formula, symmetry, method, remark, result
Cs₂Mg₂SbBi, P4mm, PBE, -, unit cell volume (Z = 1) 232.2 Å³
Na₂N₂O₅, P1, r2SCAN, -, unit cell volume (9 atoms) 119.2 Å³
CuAl₂, P3̄m1, PBEsol, -, unit cell volume (Z = 1) 43.02 Å³
Zr₂MoN₃, P2₁/m, PBEsol, -, unit cell volume (Z = 2) 133.2 Å³; volume per atom 11.10 Å³
FeAlO3(OH), C2/m, r²SCAN+rVV10, -, unit cell volume 227.4 Å³; number of atoms in the cell 28; volume per atom 8.120 Å³
Ga₂Co₂La₃, Pbcm, PBE, -, unit cell volume (28 atoms) 625.8 Å³
KNa4Cl5, P63/mmc, r²SCAN+rVV10, -, unit cell volume 462.6 Å³; number of atoms in the cell 20
GaSc₃N₄, P4/mmm, r2SCAN, -, unit cell volume 87.71 Å³; number of formula units Z 1
Ge₃SiO₈, Pmmm, rigid-ion Morse (force field), -, unit cell volume 109.7 Å³; number of atoms in the cell 12; volume per atom 9.142 Å³
TlFrI₂, R3̄m, optB86b-vdW, -, unit cell volume (hexagonal axes) 599.9 Å³; number of formula units Z 3
Ca₂C₂At, C2/c, r2SCAN, -, unit cell volume (20 atoms) 468.0 Å³; volume per atom 23.40 Å³
joegoldsteinite (Cr₂MnS₄), -, PET-OMat-S (machine-learned potential), not the ground state, unit cell volume 1038 Å³; number of atoms in the cell 56